Computed values

r2SCAN gives Fe$_7$B$_3$ [P6$_3$mc] an E$_{hull}$ of 67 meV atom⁻¹, a cohesive energy per atom of 5.28 eV per atom, an electronic density of states at the Fermi level N(E$_F$) of 0.36 per eV per atom, a bare electronic specific heat coefficient γ of 8.6 mJ/(mol K²) and a ρ$_{calc}$ of 7.35 g cm⁻³. r2SCAN predicts that Hf$_4$CoGe [P4/mcc] has an E$_{hull}$ of 69 meV atom⁻¹, a cohesive energy per atom of 6.10 eV per atom, an electronic density of states at the Fermi level N(E$_F$) of 1.13 per eV per atom, a bare electronic specific heat coefficient γ of 15.96 mJ/(mol K²), a ρ$_{calc}$ of 12.56 g cm⁻³ and an E$_{form}$ (SOC) of -0.434 eV per atom. r2SCAN predicts that Sc$_6$Co$_5$Pt [Cmmm] has an E$_{hull}$ of 0.0 meV atom⁻¹, a cohesive energy per atom of 4.95 eV per atom, an electronic density of states at the Fermi level N(E$_F$) of 0.35 per eV per atom, a bare electronic specific heat coefficient γ of 10.0 mJ/(mol K²), a ρ$_{calc}$ of 6.59 g cm⁻³ and an E$_{form}$ (SOC) of -0.491 eV per atom. r2SCAN predicts that Ag$_2$Sb$_3$S$_6$ [C2/m] has an E$_{hull}$ of 63 meV atom⁻¹, a cohesive energy per atom of 3.03 eV per atom, an electronic density of states at the Fermi level N(E$_F$) of 0.43 per eV per atom, a bare electronic specific heat coefficient γ of 11.1 mJ/(mol K²), a ρ$_{calc}$ of 5.18 g cm⁻³ and an E$_{form}$ (SOC) of -0.189 eV per atom. r2SCAN predicts that CeZnGa [P63/mmc] has an E$_{hull}$ of 18 meV atom⁻¹, a cohesive energy per atom of 3.32 eV per atom, an electronic density of states at the Fermi level N(E$_F$) of 0.32 per eV per atom, a bare electronic specific heat coefficient γ of 2.25 mJ/(mol K²) and a ρ$_{calc}$ of 6.88 g cm⁻³. r2SCAN+rVV10 gives In$_5$Bi$_2$Te [Cm] an E$_{hull}$ of 45 meV atom⁻¹, a cohesive energy per atom of 2.69 eV per atom, an electronic density of states at the Fermi level N(E$_F$) of 0.43 per eV per atom, a bare electronic specific heat coefficient γ of 8.16 mJ/(mol K²), a ρ$_{calc}$ of 8.02 g cm⁻³ and an E$_{form}$ (SOC) of -0.080 eV per atom. r2SCAN gives ScIrGa$_5$ [P4/mmm] an E$_{hull}$ of 0.0 meV atom⁻¹, a cohesive energy per atom of 4.17 eV per atom, an electronic density of states at the Fermi level N(E$_F$) of 0.29 per eV per atom, a bare electronic specific heat coefficient γ of 4.83 mJ/(mol K²), a ρ$_{calc}$ of 8.18 g cm⁻³ and an E$_{form}$ (SOC) of -0.548 eV per atom. r2SCAN predicts that La$_4$ZnGeO [Cmcm] has an E$_{hull}$ of 85 meV atom⁻¹, a cohesive energy per atom of 4.64 eV per atom, an electronic density of states at the Fermi level N(E$_F$) of 0.81 per eV per atom, a bare electronic specific heat coefficient γ of 13.30 mJ/(mol K²) and a ρ$_{calc}$ of 6.18 g cm⁻³. r2SCAN predicts that SrCaAgGa [F$\bar{4}$3m] has an E$_{hull}$ of 92 meV atom⁻¹, a cohesive energy per atom of 2.72 eV per atom, an electronic density of states at the Fermi level N(E$_F$) of 0.69 per eV per atom, a bare electronic specific heat coefficient γ of 6.56 mJ/(mol K²) and a ρ$_{calc}$ of 4.68 g cm⁻³. r2SCAN predicts that Ti7Co3 [P63mc] has an E$_{hull}$ of 115 meV atom⁻¹, a cohesive energy per atom of 4.83 eV per atom, an electronic density of states at the Fermi level N(E$_F$) of 0.97 per eV per atom, a bare electronic specific heat coefficient γ of 23.0 mJ/(mol K²) and a ρ$_{calc}$ of 5.60 g cm⁻³. r2SCAN predicts that EuPdAu4 [R3m] has an E$_{hull}$ of 0.0 meV atom⁻¹, a cohesive energy per atom of 3.88 eV per atom, an electronic density of states at the Fermi level N(E$_F$) of 0.40 per eV per atom, a bare electronic specific heat coefficient γ of 5.70 mJ/(mol K²), a ρ$_{calc}$ of 14.79 g cm⁻³ and an E$_{form}$ (SOC) of -0.551 eV per atom. r2SCAN+U gives Cu$_2$PtO$_5$ [C2/c] an E$_{hull}$ of 111 meV atom⁻¹, an electronic density of states at the Fermi level N(E$_F$) of 0.13 per eV per atom, a bare electronic specific heat coefficient γ of 2.48 mJ/(mol K²), a ρ$_{calc}$ of 7.97 g cm⁻³ and an E$_{form}$ (SOC) of -0.580 eV per atom. r2SCAN+rVV10 predicts that Cu$_2$SeBr$_3$ [C2/m] has an E$_{hull}$ of 90 meV atom⁻¹, a cohesive energy per atom of 2.84 eV per atom, an electronic density of states at the Fermi level N(E$_F$) of 0.43 per eV per atom, a bare electronic specific heat coefficient γ of 6.12 mJ/(mol K²) and a ρ$_{calc}$ of 4.66 g cm⁻³. r2SCAN+rVV10 gives La$_4$IrPtSe$_2$ [P2/m] an E$_{hull}$ of 43 meV atom⁻¹, a cohesive energy per atom of 6.10 eV per atom, an electronic density of states at the Fermi level N(E$_F$) of 0.70 per eV per atom, a bare electronic specific heat coefficient γ of 13.20 mJ/(mol K²), a ρ$_{calc}$ of 8.21 g cm⁻³ and an E$_{form}$ (SOC) of -1.577 eV per atom. r2SCAN gives Ti4AuC2 [Cmcm] an E$_{hull}$ of 60 meV atom⁻¹, a cohesive energy per atom of 6.09 eV per atom, an electronic density of states at the Fermi level N(E$_F$) of 0.50 per eV per atom, a bare electronic specific heat coefficient γ of 8.26 mJ/(mol K²), a ρ$_{calc}$ of 7.32 g cm⁻³ and an E$_{form}$ (SOC) of -0.767 eV per atom. r2SCAN gives Ba5Pt2Ge [I4/mcm] an E$_{hull}$ of 36 meV atom⁻¹, a cohesive energy per atom of 3.88 eV per atom, an electronic density of states at the Fermi level N(E$_F$) of 0.71 per eV per atom, a bare electronic specific heat coefficient γ of 13.44 mJ/(mol K²), a ρ$_{calc}$ of 6.81 g cm⁻³ and an E$_{form}$ (SOC) of -0.676 eV per atom. r2SCAN gives Sc$_3$CoCu$_2$ [Cmmm] an E$_{hull}$ of 11 meV atom⁻¹, a cohesive energy per atom of 4.37 eV per atom, an electronic density of states at the Fermi level N(E$_F$) of 0.64 per eV per atom, a bare electronic specific heat coefficient γ of 9.06 mJ/(mol K²) and a ρ$_{calc}$ of 5.37 g cm⁻³. r2SCAN predicts that Ca$_4$Pu$_3$RuN$_8$ [R$\bar{3}$m] has an E$_{hull}$ of 36 meV atom⁻¹, a cohesive energy per atom of 5.10 eV per atom, an electronic density of states at the Fermi level N(E$_F$) of 0.24 per eV per atom, a bare electronic specific heat coefficient γ of 9.0 mJ/(mol K²), a ρ$_{calc}$ of 8.25 g cm⁻³ and an E$_{form}$ (SOC) of -1.238 eV per atom. r2SCAN gives Sc$_4$CoAl$_3$ [P4/mmm] an E$_{hull}$ of 0.0 meV atom⁻¹, a cohesive energy per atom of 4.41 eV per atom, an electronic density of states at the Fermi level N(E$_F$) of 0.36 per eV per atom, a bare electronic specific heat coefficient γ of 6.88 mJ/(mol K²) and a ρ$_{calc}$ of 3.61 g cm⁻³. r2SCAN predicts that Ni$_7$Pd$_2$As$_2$ [P$\bar{1}$] has an E$_{hull}$ of 115 meV atom⁻¹, a cohesive energy per atom of 4.31 eV per atom, an electronic density of states at the Fermi level N(E$_F$) of 0.69 per eV per atom, a bare electronic specific heat coefficient γ of 18.0 mJ/(mol K²) and a ρ$_{calc}$ of 9.57 g cm⁻³. r2SCAN gives BaAg$_2$SnGe [I4mm] an E$_{hull}$ of 18 meV atom⁻¹, a cohesive energy per atom of 3.37 eV per atom, an electronic density of states at the Fermi level N(E$_F$) of 0.35 per eV per atom, a bare electronic specific heat coefficient γ of 4.10 mJ/(mol K²), a ρ$_{calc}$ of 7.24 g cm⁻³ and an E$_{form}$ (SOC) of -0.388 eV per atom. r2SCAN predicts that La2Ir5B4 [Fmmm] has an E$_{hull}$ of 0.0 meV atom⁻¹, a cohesive energy per atom of 7.01 eV per atom, an electronic density of states at the Fermi level N(E$_F$) of 0.26 per eV per atom, a bare electronic specific heat coefficient γ of 6.8 mJ/(mol K²), a ρ$_{calc}$ of 13.36 g cm⁻³ and an E$_{form}$ (SOC) of -0.789 eV per atom. r2SCAN gives Zr6IrN4 [Cmcm] an E$_{hull}$ of 18 meV atom⁻¹, a cohesive energy per atom of 7.12 eV per atom, an electronic density of states at the Fermi level N(E$_F$) of 0.37 per eV per atom, a bare electronic specific heat coefficient γ of 9.7 mJ/(mol K²), a ρ$_{calc}$ of 8.40 g cm⁻³ and an E$_{form}$ (SOC) of -1.624 eV per atom. r2SCAN gives NiGaS$_2$ [P$\bar{4}$m2] an E$_{hull}$ of 47 meV atom⁻¹, a cohesive energy per atom of 3.97 eV per atom, an electronic density of states at the Fermi level N(E$_F$) of 0.23 per eV per atom, a bare electronic specific heat coefficient γ of 2.16 mJ/(mol K²) and a ρ$_{calc}$ of 4.46 g cm⁻³.